Computed values

Ag3NbS4 (P-43m) by r²SCAN + spin-orbit coupling -> undoped Seebeck coefficient (900 K) 536 μV/K
BaSbSe2F (P-1) by r²SCAN + spin-orbit coupling (remark: The undoped crystal's own electrons and holes change the coefficient by 10 μV/K or more up to 10¹⁸ per cm³ at 900 K, and the second set's often at heavier doping and lower temperature too. Those values hang on the gap, and on giving electrons and holes the same relaxation time. r2SCAN usually makes a gap too narrow. HSE06 gives these bands a gap of 1.77 eV) -> undoped Seebeck coefficient (best conducting, 900 K) -723 μV/K, undoped Seebeck coefficient (second, 900 K) -510 μV/K
SrMg2P2 (No. 164) by r²SCAN + spin-orbit coupling -> undoped Seebeck coefficient (900 K) -378 μV/K
La2Ti2O5Se2 (C2/m) by HSE06 + spin-orbit coupling -> undoped Seebeck coefficient (best conducting, 900 K) 262 μV/K, undoped Seebeck coefficient (second, 900 K) 288 μV/K
Y3Ag3TiS8 (No. 166) by r²SCAN + spin-orbit coupling (remark: The undoped crystal's own electrons and holes change the coefficient by 10 μV/K or more up to 10¹⁹ per cm³ at 900 K, and the second set's often at heavier doping and lower temperature too. Those values hang on the gap, and on giving electrons and holes the same relaxation time. r2SCAN usually makes a gap too narrow. HSE06 gives these bands a gap of 1.70 eV) -> undoped Seebeck coefficient (a, 600 K) 477 μV/K, undoped Seebeck coefficient (a, 900 K) 386 μV/K, undoped Seebeck coefficient (c, 600 K) 708 μV/K, undoped Seebeck coefficient (c, 900 K) 526 μV/K
Sr2Pd3P3 (No. 71) by r²SCAN + spin-orbit coupling (remark: The undoped crystal's own electrons and holes change the coefficient by 10 μV/K or more up to 10²¹ per cm³ at 300 K, up to 10²¹ at 600 K and up to 10²¹ at 900 K, and the second set's often at heavier doping and lower temperature too. Those values, of which some even have their sign reversed, hang on the overlap, and on giving electrons and holes the same relaxation time. r2SCAN can close a real gap) -> undoped Seebeck coefficient (c, 300 K) 24 μV/K, undoped Seebeck coefficient (c, 600 K) 35 μV/K, undoped Seebeck coefficient (c, 900 K) 37 μV/K
PrCuSn (No. 194) by HSE06 -> undoped Seebeck coefficient (a, 300 K) -9 μV/K, undoped Seebeck coefficient (a, 600 K) -19 μV/K, undoped Seebeck coefficient (a, 900 K) -25 μV/K, undoped Seebeck coefficient (c, 300 K) 6 μV/K, undoped Seebeck coefficient (c, 600 K) 6 μV/K, undoped Seebeck coefficient (c, 900 K) -4 μV/K
Pt2CuAl (No. 123) by r²SCAN + spin-orbit coupling (remark: The undoped crystal's own electrons and holes change the coefficient by 10 μV/K or more up to 10²¹ per cm³ at 300 K, up to 10²¹ at 600 K and up to 10²¹ at 900 K, and the second set's often at heavier doping and lower temperature too. Those values hang on the overlap, and on giving electrons and holes the same relaxation time) -> undoped Seebeck coefficient (a, 300 K) 9 μV/K, undoped Seebeck coefficient (a, 600 K) 17 μV/K, undoped Seebeck coefficient (a, 900 K) 22 μV/K, undoped Seebeck coefficient (c, 300 K) 2 μV/K, undoped Seebeck coefficient (c, 600 K) 3 μV/K, undoped Seebeck coefficient (c, 900 K) 3 μV/K
ScPSe2S2 (No. 2) by r²SCAN + spin-orbit coupling -> undoped Seebeck coefficient (best conducting, 900 K) -180 μV/K, undoped Seebeck coefficient (second, 900 K) -710 μV/K, undoped Seebeck coefficient (third, 900 K) 593 μV/K
Al2CS (P-4m2) by HSE06 + spin-orbit coupling -> undoped Seebeck coefficient (a, 600 K) -624 μV/K, undoped Seebeck coefficient (a, 900 K) -360 μV/K, undoped Seebeck coefficient (c, 600 K) -383 μV/K, undoped Seebeck coefficient (c, 900 K) -312 μV/K
AgAl5Te8 (No. 111) by r²SCAN + spin-orbit coupling (remark: The undoped crystal's own electrons and holes change the coefficient by 10 μV/K or more up to 10¹⁸ per cm³ at 900 K, and the second set's often at heavier doping and lower temperature too. Those values hang on the gap, and on giving electrons and holes the same relaxation time. r2SCAN usually makes a gap too narrow. HSE06 gives these bands a gap of 1.63 eV) -> undoped Seebeck coefficient (a, 900 K) -85 μV/K, undoped Seebeck coefficient (c, 900 K) -822 μV/K
CuScS2 (No. 156) by HSE06 + spin-orbit coupling -> undoped Seebeck coefficient (900 K) 73 μV/K
Si by r²SCAN + spin-orbit coupling (remark: The undoped crystal's own electrons and holes change the coefficient by 10 μV/K or more up to 10¹⁹ per cm³ at 900 K, and the second set's often at heavier doping and lower temperature too. Those values hang on the gap, and on giving electrons and holes the same relaxation time. r2SCAN usually makes a gap too narrow. HSE06 gives these bands a gap of 1.13 eV) -> undoped Seebeck coefficient (600 K) -55 μV/K, undoped Seebeck coefficient (900 K) -35 μV/K
AgCd2GaSe4 (Pm) by r²SCAN + spin-orbit coupling (remark: The undoped crystal's own electrons and holes change the coefficient by 10 μV/K or more up to 10²⁰ per cm³ at 300 K, up to 10²⁰ at 600 K and up to 10²⁰ at 900 K, and the second set's often at heavier doping and lower temperature too. Those values, of which some even have their sign reversed, hang on the gap, and on giving electrons and holes the same relaxation time. r2SCAN usually makes a gap too narrow. HSE06 gives these bands a gap of 0.02 eV) -> undoped Seebeck coefficient (best conducting, 300 K) 51 μV/K, undoped Seebeck coefficient (best conducting, 600 K) 39 μV/K, undoped Seebeck coefficient (best conducting, 900 K) 21 μV/K, undoped Seebeck coefficient (second, 300 K) -43 μV/K, undoped Seebeck coefficient (second, 600 K) -75 μV/K, undoped Seebeck coefficient (second, 900 K) -87 μV/K
Ag2SnSe2S (No. 36) by r²SCAN + spin-orbit coupling (remark: The undoped crystal's own electrons and holes change the coefficient by 10 μV/K or more up to 10¹⁸ per cm³ at 300 K, up to 10¹⁹ at 600 K and up to 10²⁰ at 900 K, and the second set's often at heavier doping and lower temperature too. Those values, of which some even have their sign reversed, hang on the gap, and on giving electrons and holes the same relaxation time. r2SCAN usually makes a gap too narrow. HSE06 gives these bands a gap of 0.80 eV) -> undoped Seebeck coefficient (c, 300 K) -353 μV/K, undoped Seebeck coefficient (c, 600 K) -174 μV/K, undoped Seebeck coefficient (c, 900 K) -121 μV/K
Na2OsO4 (P-62m) by HSE06 + spin-orbit coupling (remark: The electrons are so heavy that they may hop rather than move in bands, which the calculation assumes) -> undoped Seebeck coefficient (900 K) 1007 μV/K